Simulation summary

When the (1 1 0) surface plane of InNbZr2 in P4/mmm, tetragonal (film thickness 7.5 Å) is calculated with HSE06, the theoretical bandgap energy is 0.00 eV.
We ran HSE06 on UCu2Tl2Se4 in C2/m, monoclinic and found that its theoretical bandgap energy is 1.70 eV.
When SnCdAsP in I212121, orthorhombic is calculated with HSE06, the theoretical bandgap energy is 0.75 eV.
When B2PN in Amm2, orthorhombic is calculated with HSE06, the theoretical bandgap energy is 0.96 eV.
We ran HSE06 on AsOF in P21, monoclinic and found that its theoretical bandgap energy is 5.43 eV.
When SnAg2EuSe4 in I222, orthorhombic is calculated with HSE06, the theoretical bandgap energy is 0.51 eV.
We ran HSE06 on SnBaS2 in Pmc21, orthorhombic and found that its theoretical bandgap energy is 1.17 eV. Experimentally, SnBaS2 (monoclinic, P21/c) has a band gap of 2.4 eV.
When CdBaSb2 in P4/nmm, tetragonal is calculated with SG4, the theoretical bandgap energy is 0.00 eV.
We ran HSE06 on CrN4H12ICl2 in C2/m, monoclinic and found that its theoretical bandgap energy is 4.17 eV.
We ran r2SCAN on InZr2Mg in Fm-3m, cubic and found that its theoretical bandgap energy is 0.00 eV.
We ran HSE06 on Ra3As2O8 in P-3, trigonal and found that its theoretical bandgap energy is 5.27 eV.
When Cu2MoSe4 in P-42m is calculated with DD-RSH-CAM, the theoretical bandgap energy is 1.57 eV.
When CrBaTlCl6 in P-31c, trigonal is calculated with r2SCAN+U+rVV10, the theoretical bandgap energy is 2.32 eV.
When Ga3Ni2Ca in P6/mmm, hexagonal is calculated with r2SCAN, the theoretical bandgap energy is 0.00 eV.
When GeW2S6 in P-3m1, trigonal is calculated with HSE06, the theoretical bandgap energy is 0.48 eV.
We ran DD-RSH-CAM on sodium lutetium sulfide (NaLuS2) in R-3m, rhombohedral ((0001) in-plane biaxial strain of +3%) and found that its theoretical bandgap energy is 4.20 eV.
When TiZnRbCl6 in C2, monoclinic is calculated with r2SCAN+U+rVV10, the theoretical bandgap energy is 1.86 eV.
We ran PBEsol on Ga3In3AsN5 in Pm, monoclinic and found that its theoretical bandgap energy is 0.20 eV.
When HgGeBr2 in R3m, rhombohedral is calculated with r2SCAN+rVV10, the theoretical bandgap energy is 1.79 eV.
When GaY3C in Pm-3m, cubic is calculated with r2SCAN, the theoretical bandgap energy is 0.00 eV.
When InPS3Se in P1 (-3% uniaxial strain along [001]) is calculated with HSE06, the theoretical bandgap energy is 3.18 eV.
When ordered MgGe0.5Si0.5P2 in I-4, tetragonal is calculated with r2SCAN, the theoretical bandgap energy is 1.73 eV.
When the (11-20) surface plane of WTa2ZrC4 in R3m, rhombohedral (film thickness 7.9 Å) is calculated with HSE03, the theoretical bandgap energy is 0.00 eV.
When manganese disilicide (MnSi2) in P6422, hexagonal is calculated with LDA, the theoretical bandgap energy is 0.00 eV.